Computed values

SnLa6Sb5 (No. 12) / r²SCAN+rVV10 / Fermi-level density of states g(EF) in the presence of SOC 0.44 per eV per atom
CoHf2P (No. 11) / r²SCAN / Fermi-level density of states g(EF) in the presence of SOC 0.60 per eV per atom / cohesive energy Ec including the spin-orbit interaction 5.94 eV per atom
IrRu5Nb6 (No. 8) / r²SCAN / Fermi-level density of states g(EF) in the presence of SOC 0.52 per eV per atom / cohesive energy Ec including the spin-orbit interaction 6.62 eV per atom
ReEr2B6 (No. 55) / r²SCAN / Fermi-level density of states g(EF) in the presence of SOC 0.18 per eV per atom
WV2B6 (No. 191) / r²SCAN / Fermi-level density of states g(EF) in the presence of SOC 0.38 per eV per atom / cohesive energy Ec including the spin-orbit interaction 6.54 eV per atom
PtMoNb6 (No. 200) / r²SCAN / Fermi-level density of states g(EF) in the presence of SOC 0.99 per eV per atom
Sn2Rh3 (No. 164) / r²SCAN / Fermi-level density of states g(EF) in the presence of SOC 0.28 per eV per atom
Sn2V4Nb3 (No. 164) / r²SCAN / Fermi-level density of states g(EF) in the presence of SOC 0.44 per eV per atom
IrLaSbO (No. 129) / r²SCAN / Fermi-level density of states g(EF) in the presence of SOC 0.32 per eV per atom
Pd14MnSb (No. 123) / r²SCAN / Fermi-level density of states g(EF) in the presence of SOC 0.99 per eV per atom
SnRh3La3 (No. 63) / r²SCAN / Fermi-level density of states g(EF) in the presence of SOC 0.84 per eV per atom
Zn5IrY6 (No. 65) / r²SCAN / Fermi-level density of states g(EF) in the presence of SOC 0.61 per eV per atom / cohesive energy Ec including the spin-orbit interaction 3.68 eV per atom
Zn12NbHf3 (No. 123) / r²SCAN / Fermi-level density of states g(EF) in the presence of SOC 0.53 per eV per atom / cohesive energy Ec including the spin-orbit interaction 2.84 eV per atom
Sr2MgAu2 (C2/m) / r²SCAN / Fermi-level density of states g(EF) in the presence of SOC 0.50 per eV per atom
Gd2Pt4ZnSi3 (P-4m2) / r²SCAN / Fermi-level density of states g(EF) in the presence of SOC 0.45 per eV per atom
Sc2Te (No. 71) / r²SCAN / Fermi-level density of states g(EF) in the presence of SOC 0.56 per eV per atom